rutile GeO2 (space group P42/mnm), Al on Ge's site / r2SCAN with HSE06 band edges (remark: further charges may be stable) / zero phonon line (electron capture at charge 0): 3.03 eV / relaxation energy (electron capture at charge 0): 1.02 eV / mean phonon energy (electron capture at charge 0): 68 meV / lower bound on the Huang Rhys factor (electron capture at charge 0): 15.0 / classical barrier to nonradiative capture (electron capture at charge 0): 1.00 eV / emission peak if radiative (electron capture at charge 0): 2.01 eV
rhombohedral Sr6ScAl(BO3)6 (space group R-3, No. 148), point defect La_Sr / r2SCAN with HSE06 band edges (remark: further charges may be stable) / zero phonon line (hole capture at charge 0): 5.71 eV / relaxation energy (hole capture at charge 0): 1.74 eV / mean phonon energy (hole capture at charge 0): 89 meV / lower bound on the Huang Rhys factor (hole capture at charge 0): 19.5 / classical barrier to nonradiative capture (hole capture at charge 0): 2.25 eV / emission peak if radiative (hole capture at charge 0): 3.97 eV